{"compound": "Al2Si2O7", "space_group": "C2/c", "system": "interstitial O", "method": "r²SCAN with HSE06 band edges", "zero-phonon line for hole capture in charge state -2 [eV]": 3.91, "lattice reorganization energy λ (h⁺ capture, initial q = -2) [eV]": 2.04, "emission peak energy for radiative hole capture in charge state -2 [eV]": 1.87, "PL band width W(300 K) for hole capture by the -2 state [eV]": 0.83}
{"compound": "ordered Mg0.8Zn0.2Se", "space_group": "R3m", "system": "antisite Se on the Zn sublattice", "method": "r²SCAN+rVV10 with HSE06 band edges", "zero-phonon line for hole capture in charge state -1 [eV]": 2.12, "lattice reorganization energy λ (h⁺ capture, initial q = -1) [eV]": 1.08, "average phonon energy ⟨ħω⟩ for hole trapping at a defect of charge -1 [meV]": 15, "S (Huang–Rhys, lower bound) for h⁺ capture at q = -1": 71.7, "classical barrier ΔE_b for non-radiative hole capture in the -1 charge state [eV]": 0.25, "emission peak energy for radiative hole capture in charge state -1 [eV]": 1.04}